DFT results

Crystal  Space group  Theory  Result
MnNi2Bi  P21/m, no. 11  r2SCAN+rVV10  volume of the unit cell 520.6 Å³; number of atoms in the cell 32
VNi  P4/nmm, no. 129  LDA  unit cell volume (Z = 2) 45.25 Å³
Pb3CGe2  Cm, no. 8  PET-MAD-S 1.6 (machine-learned potential)  unit-cell volume (24 atoms) 654.9 Å³
C8H14S4  P-1  r2SCAN+rVV10  unit cell volume (Z = 2) 518.4 Å³
Ti6N7  Cm, no. 8  revTPSS  cell volume (156 atoms) 1562 Å³
Ag2In4BiSbSe4  C222, no. 21  LDA  unit cell volume (Z = 2) 708.5 Å³
CaMnSSe  Cm, no. 8  PET-OMat-S (machine-learned potential)  unit cell volume (Z = 2) 173.5 Å³
Hf2TiO6  P21/c, no. 14  r²SCAN  volume of the unit cell (Z = 4) 399.6 Å³